InMo₂C (P6̄m2) | mBEEF | cell volume V 56.75 Å³ | number of atoms in the cell 4 | volume per atom 14.19 Å³
Rh2Au4In7Sn (Pm) | r²SCAN | unit cell volume (Z = 1) 309.6 Å³
AgRhSr₄ (C2/c) | r²SCAN | volume of the unit cell (24 atoms) 850.0 Å³
θ-Al2O3 (C2/m) | PBEsol | unit cell volume (Z = 4) 190.6 Å³
CrBi₂CuO₆ (C2/m) | HSE06 | cell volume V 241.2 Å³ | number of formula units Z 2
Pt₂HgTe₃ (P3̄m1) | r²SCAN+rVV10 | unit cell volume 296.5 Å³ | number of atoms in the cell 12 | volume per atom 24.71 Å³
Au₁₀Ag₂Ca (Fmmm) | r²SCAN | conventional cell volume (Z = 4) 992.7 Å³ | volume per atom 19.09 Å³
TiS₃C₂N₂ (P1) | r²SCAN+rVV10 | cell volume V 153.4 Å³ | number of formula units Z 1
GdC₂ (C2/c) | r²SCAN | unit cell volume (Z = 4) 175.6 Å³ | volume per atom 14.63 Å³
SnCu₂Zr (Fm3̄m) | vdW-DF-C09 | unit cell volume 259.6 Å³ | number of atoms in the cell 16
AlNdSiGe (P3m1) | MACE-MPA-0 (machine-learned potential) | unit-cell volume (Z = 2) 172.3 Å³
hexagonal MgB₂ | r²SCAN | unit-cell volume (3 atoms) 28.67 Å³
hexagonal La₂O₃ (P3̄m1) | revTPSS | unit cell volume 81.45 Å³ | number of atoms in the cell 5 | volume per atom 16.29 Å³
PH₂Cl (Pnma) | r²SCAN+D4 | unit-cell volume 272.5 Å³ | number of atoms in the cell 16
ordered Sn₀.₇₅Ge₀.₂₅WO₄ (R3) | HSE06 | cell volume V (hexagonal axes) 1330 Å³ | number of atoms in the cell 72
KLiBi2Al2Ta2O12 (I4mm) | PBE | unit cell volume 489.1 Å³ | number of atoms in the cell 40
Li2Cu3SbO8 (R-3) | r²SCAN | unit cell volume (hexagonal axes) 456.5 Å³ | number of atoms in the cell 42 | volume per atom 10.87 Å³
Cu₃PtMg₄ (P4/mmm) | PBEsol | cell volume (Z = 1) 121.2 Å³
L12 Pd₃Fe | BLYP | conventional cell volume 62.32 Å³ | number of atoms in the cell 4
HgAg₂I₄ (P4̄2m) | r²SCAN+D4 | unit cell volume 261.6 Å³ | number of formula units Z 1
cubic AlLaO₃ (Pm3̄m) | PBE+D4 | unit-cell volume (Z = 1) 54.17 Å³
Ge₅Si₃ (Cm) | PBEsol | cell volume V 348.9 Å³ | number of formula units Z 2
NiYSi₃ (Cmmm) | PBE | cell volume (20 atoms) 328.6 Å³
W2Cu (P-3m1) | HISS+SOC | unit cell volume 44.05 Å³ | number of formula units Z 1 | volume per atom 14.68 Å³
GaLi₂ (Cmcm) | r²SCAN+rVV10 | conventional cell volume 181.4 Å³ | number of formula units Z 4 | volume per atom 15.12 Å³
Al₂SeTe₂ (R3̄m) | LDA | unit-cell volume (hexagonal axes, 15 atoms) 368.8 Å³
Ba₄F₄BrClI₂ (I4mm) | PBEsol | conventional cell volume (24 atoms) 632.6 Å³
W₇Ti₂N₁₀ (I4/mmm) | r²SCAN | cell volume V (38 atoms) 418.4 Å³
GaTaMnC (P3̄m1) | PBEsol | unit cell volume 100.3 Å³ | number of formula units Z 2
Ge₂SnS₂Se (Cm) | SOGGA | unit cell volume (Z = 2) 252.0 Å³ | volume per atom 21.00 Å³
V₂CuS₄ (Fd3̄m) | r²SCAN | cell volume (Z = 8) 957.6 Å³
cubic perovskite PbBaO₃ | HISS | unit cell volume (Z = 1) 76.00 Å³